First-principles data

When monoclinic Ta2Nb4Ga3C3 (space group C2/c) is calculated with r2SCAN, the PDOS(EF) of tantalum 5d orbitals per eV per atom of Ta is 0.60, the PDOS(EF) of niobium 4d orbitals per eV per atom of Nb is 0.75, the PDOS(EF) of gallium 4s orbitals per eV per atom of Ga is 0.004, the PDOS(EF) of gallium 4p orbitals per eV per atom of Ga is 0.14 and the PDOS(EF) of carbon 2p orbitals per eV per atom of C is 0.065.
We ran r2SCAN on rhombohedral SrPd2Pt (space group R-3m) and found that its PDOS(EF) of strontium 4d orbitals per eV per atom of Sr is 0.16, its PDOS(EF) of palladium 4d orbitals per eV per atom of Pd is 0.78 and its PDOS(EF) of platinum 5d orbitals per eV per atom of Pt is 0.95.
We ran r2SCAN on orthorhombic ScMgB4 (space group Immm) and found that its PDOS(EF) of scandium 3d orbitals per eV per atom of Sc is 0.32 and its PDOS(EF) of boron 2p orbitals per eV per atom of B is 0.15.
We ran r2SCAN on Pd4Zn (space group R-3m) and found that its PDOS(EF) of palladium 4d orbitals per eV per atom of Pd is 0.78 and its PDOS(EF) of zinc 3d orbitals per eV per atom of Zn is 0.007.
When Cs3K2OsO6 (space group C2/m) is calculated with r2SCAN, the PDOS(EF) of osmium 5d orbitals per eV per atom of Os is 1.41 and the PDOS(EF) of oxygen 2p orbitals per eV per atom of O is 0.28.
We ran r2SCAN on monoclinic Cu3Ag (space group P21/m) and found that its PDOS(EF) of copper 3d orbitals per eV per atom of Cu is 0.098 and its PDOS(EF) of silver 4d orbitals per eV per atom of Ag is 0.049.
When orthorhombic TaNb14Ir (space group Cmmm) is calculated with r2SCAN, the PDOS(EF) of tantalum 5d orbitals per eV per atom of Ta is 1.09, the PDOS(EF) of niobium 4d orbitals per eV per atom of Nb is 1.01 and the PDOS(EF) of iridium 5d orbitals per eV per atom of Ir is 0.34.
When K2TlPbBr6 (space group P21/c) is calculated with r2SCAN+rVV10, the PDOS(EF) of thallium 6s orbitals per eV per atom of Tl is 1.46, the PDOS(EF) of thallium 6p orbitals per eV per atom of Tl is 0.015, the PDOS(EF) of lead 6s orbitals per eV per atom of Pb is 0.083, the PDOS(EF) of lead 6p orbitals per eV per atom of Pb is 0.17 and the PDOS(EF) of bromine 4p orbitals per eV per atom of Br is 0.41.
We ran r2SCAN on orthorhombic NbFeB2 (space group Pnma) and found that its PDOS(EF) of niobium 4d orbitals per eV per atom of Nb is 0.30, its PDOS(EF) of iron 3d orbitals per eV per atom of Fe is 0.40 and its PDOS(EF) of boron 2p orbitals per eV per atom of B is 0.057.
When monoclinic ScCuZn11 (space group C2/m) is calculated with r2SCAN, the PDOS(EF) of scandium 3d orbitals per eV per atom of Sc is 0.90, the PDOS(EF) of copper 3d orbitals per eV per atom of Cu is 0.067 and the PDOS(EF) of zinc 3d orbitals per eV per atom of Zn is 0.007.
When LaYIr2Ga4 (space group Amm2) is calculated with r2SCAN, the PDOS(EF) of lanthanum 5d orbitals per eV per atom of La is 0.90, the PDOS(EF) of lanthanum 4f orbitals per eV per atom of La is 0.074, the PDOS(EF) of yttrium 4d orbitals per eV per atom of Y is 0.87, the PDOS(EF) of iridium 5d orbitals per eV per atom of Ir is 0.45, the PDOS(EF) of gallium 4s orbitals per eV per atom of Ga is 0.052 and the PDOS(EF) of gallium 4p orbitals per eV per atom of Ga is 0.46.
When CaZr2Ni9 (space group R-3m) is calculated with r2SCAN, the PDOS(EF) of calcium 3d orbitals per eV per atom of Ca is 0.24, the PDOS(EF) of zirconium 4d orbitals per eV per atom of Zr is 0.66 and the PDOS(EF) of nickel 3d orbitals per eV per atom of Ni is 0.82.
We ran r2SCAN+rVV10 on orthorhombic AuScTe2 (space group Amm2) and found that its PDOS(EF) of gold 5d orbitals per eV per atom of Au is 0.097, its PDOS(EF) of scandium 3d orbitals per eV per atom of Sc is 0.20, its PDOS(EF) of tellurium 5s orbitals per eV per atom of Te is 0.008 and its PDOS(EF) of tellurium 5p orbitals per eV per atom of Te is 0.15.
We ran r2SCAN on cubic Laves phase UAl2 and found that its PDOS(EF) of uranium 6d orbitals per eV per atom of U is 0.77, its PDOS(EF) of uranium 5f orbitals per eV per atom of U is 1.16 and its PDOS(EF) of aluminum 3p orbitals per eV per atom of Al is 0.23.
We ran r2SCAN on hexagonal SrZrCu4Al2 (space group P-6m2) and found that its PDOS(EF) of strontium 4d orbitals per eV per atom of Sr is 0.49, its PDOS(EF) of zirconium 4d orbitals per eV per atom of Zr is 0.82, its PDOS(EF) of copper 3d orbitals per eV per atom of Cu is 0.076 and its PDOS(EF) of aluminum 3p orbitals per eV per atom of Al is 0.35.
We ran r2SCAN on monoclinic CaAg2Au8 (space group C2/m) and found that its PDOS(EF) of calcium 3d orbitals per eV per atom of Ca is 0.30, its PDOS(EF) of silver 4d orbitals per eV per atom of Ag is 0.042 and its PDOS(EF) of gold 5d orbitals per eV per atom of Au is 0.063.
When monoclinic Sc8As4Se3 (space group C2/m) is calculated with r2SCAN, the PDOS(EF) of scandium 3d orbitals per eV per atom of Sc is 0.78, the PDOS(EF) of arsenic 4s orbitals per eV per atom of As is 0.002, the PDOS(EF) of arsenic 4p orbitals per eV per atom of As is 0.065 and the PDOS(EF) of selenium 4p orbitals per eV per atom of Se is 0.062.
We ran r2SCAN on Sr5ZnIn4 (space group P4/mmm) and found that its PDOS(EF) of strontium 4d orbitals per eV per atom of Sr is 0.46, its PDOS(EF) of zinc 3d orbitals per eV per atom of Zn is 0.004, its PDOS(EF) of indium 5s orbitals per eV per atom of In is 0.041 and its PDOS(EF) of indium 5p orbitals per eV per atom of In is 0.62.
When orthorhombic Mg3Ag (space group Pmmn) is calculated with r2SCAN, the PDOS(EF) of silver 4d orbitals per eV per atom of Ag is 0.025.
When Y6RhPd2 (space group P21/c) is calculated with r2SCAN, the PDOS(EF) of yttrium 4d orbitals per eV per atom of Y is 0.89, the PDOS(EF) of rhodium 4d orbitals per eV per atom of Rh is 0.17 and the PDOS(EF) of palladium 4d orbitals per eV per atom of Pd is 0.092.
We ran r2SCAN on monoclinic Hf3Ni2Pd2As4 (space group Pm) and found that its PDOS(EF) of hafnium 5d orbitals per eV per atom of Hf is 0.11, its PDOS(EF) of nickel 3d orbitals per eV per atom of Ni is 0.11, its PDOS(EF) of palladium 4d orbitals per eV per atom of Pd is 0.049, its PDOS(EF) of arsenic 4s orbitals per eV per atom of As is 0.003 and its PDOS(EF) of arsenic 4p orbitals per eV per atom of As is 0.051.
We ran r2SCAN on tetragonal Y5Cu2Zn (space group I4/mcm) and found that its PDOS(EF) of yttrium 4d orbitals per eV per atom of Y is 1.41, its PDOS(EF) of copper 3d orbitals per eV per atom of Cu is 0.098 and its PDOS(EF) of zinc 3d orbitals per eV per atom of Zn is 0.017.
We ran r2SCAN+U on Pu2BrF4 (space group R-3m) and found that its PDOS(EF) of plutonium 6d orbitals per eV per atom of Pu is 0.045, its PDOS(EF) of plutonium 5f orbitals per eV per atom of Pu is 3.52, its PDOS(EF) of bromine 4p orbitals per eV per atom of Br is 0.028 and its PDOS(EF) of fluorine 2p orbitals per eV per atom of F is 0.024.
When orthorhombic Zr4Rh3Au (space group Imm2) is calculated with r2SCAN, the PDOS(EF) of zirconium 4d orbitals per eV per atom of Zr is 1.06, the PDOS(EF) of rhodium 4d orbitals per eV per atom of Rh is 0.30 and the PDOS(EF) of gold 5d orbitals per eV per atom of Au is 0.078.
When cubic MgPd2Al (space group Fm-3m) is calculated with r2SCAN, the PDOS(EF) of palladium 4d orbitals per eV per atom of Pd is 0.24 and the PDOS(EF) of aluminum 3p orbitals per eV per atom of Al is 0.56.
When Y9In3C2 (space group P-3m1) is calculated with r2SCAN, the PDOS(EF) of yttrium 4d orbitals per eV per atom of Y is 0.71, the PDOS(EF) of indium 5s orbitals per eV per atom of In is 0.001, the PDOS(EF) of indium 5p orbitals per eV per atom of In is 0.029 and the PDOS(EF) of carbon 2p orbitals per eV per atom of C is 0.019.
We ran r2SCAN on cubic Ce6PuCoTl2 (space group Fm-3m) and found that its PDOS(EF) of thallium 6p orbitals per eV per atom of Tl is 1.21.
We ran r2SCAN on cubic Mg2RhPt (space group Fm-3m) and found that its PDOS(EF) of rhodium 4d orbitals per eV per atom of Rh is 0.57 and its PDOS(EF) of platinum 5d orbitals per eV per atom of Pt is 0.23.
When tetragonal La2Ni4Ge3As (space group P4mm) is calculated with r2SCAN, the PDOS(EF) of arsenic 4p orbitals per eV per atom of As is 0.21.
We ran r2SCAN on D019 Fe3Sn (space group P63/mmc) and found that its PDOS(EF) of iron 3d orbitals per eV per atom of Fe is 0.56, its PDOS(EF) of tin 5s orbitals per eV per atom of Sn is 0.047 and its PDOS(EF) of tin 5p orbitals per eV per atom of Sn is 0.36.
When tetragonal LaY4Pd5 (space group P4/mmm) is calculated with r2SCAN, the PDOS(EF) of lanthanum 5d orbitals per eV per atom of La is 1.08, the PDOS(EF) of lanthanum 4f orbitals per eV per atom of La is 0.10, the PDOS(EF) of yttrium 4d orbitals per eV per atom of Y is 0.66 and the PDOS(EF) of palladium 4d orbitals per eV per atom of Pd is 0.17.
When orthorhombic Pt2ZnGa3 (space group Pmc21) is calculated with r2SCAN, the PDOS(EF) of platinum 5d orbitals per eV per atom of Pt is 0.15, the PDOS(EF) of zinc 3d orbitals per eV per atom of Zn is 0.005, the PDOS(EF) of gallium 4s orbitals per eV per atom of Ga is 0.046 and the PDOS(EF) of gallium 4p orbitals per eV per atom of Ga is 0.16.